| Crystal | Symmetry | Functional | Result |
|---|---|---|---|
| NbTa3Si4 | Pmmm | DFT (r2SCAN) | volume of the conventional unit cell 125.5 Å³; number of formula units Z 1 |
| Cd2HgZn2Se5 | R3m | DFT-PBEsol | conventional cell volume (hexagonal axes) 779.3 Å³; number of atoms in the cell 30 |
| TiGeSi2O8 | C2 | DFT-PBEsol | unit-cell volume (24 atoms) 396.7 Å³; volume per atom 16.53 Å³ |
| cubic SrRuO3 | Pm-3m | DFT-PBE | unit-cell volume (5 atoms) 62.56 Å³ |